According to vdW-DF3-opt1, BaTiV2O8 (#164) has an average electron effective mass of 1.05 m_e. According to HSE06, Ba2GaNbO6 (#123) (uniaxial strain ε = -0.8% along [100]) (remark: doubtful) has an average electron effective mass of 0.44 m_e. At the PBEsol+D3(BJ) level, CClSb (#107) shows an average electron effective mass of 1.22 m_e. At the r2SCAN+U+rVV10 level, Fr2NiO2 (I4/mmm) shows an average electron effective mass of 22.00 m_e. According to r2SCAN+D3(BJ), In2Ga2Se3Te (Cm) has an average electron effective mass of 0.13 m_e. At the r2SCAN+rVV10 level, C13H20O3 (P-1) shows an average electron effective mass of 14.00 m_e. At the PBEsol level, Sr5Ta3SbO15 (#156) shows an average electron effective mass of 0.88 m_e. At the r2SCAN+rVV10 level, GeBi2Te4 (#166) (uniaxial strain ε = -2.4% along [11-20]) shows an average electron effective mass of 0.12 m_e. According to r2SCAN, AgAuI2 (#12) (remark: doubtful) has an average electron effective mass of 0.51 m_e. According to r2SCAN, LiBa2TcN4 (#11) has an average electron effective mass of 0.78 m_e. According to r2SCAN, LiNb(PO4)2 (#12) has an average electron effective mass of 1.80 m_e. At the PBEsol level, PbSrBiSbO6 (#216) shows an average electron effective mass of 0.32 m_e. According to r2SCAN, CdSc2S4 (Fd-3m) has an average electron effective mass of 0.33 m_e. At the r2SCAN+rVV10 level, C10H10N2NaO4ReS2 (#2) shows an average electron effective mass of 9.50 m_e. At the r2SCAN+rVV10 level, In2Ga2P3As (#6) shows an average electron effective mass of 0.09 m_e. According to HSE06, BaMgAg2Nb2O8 (P-3) has an average electron effective mass of 0.56 m_e.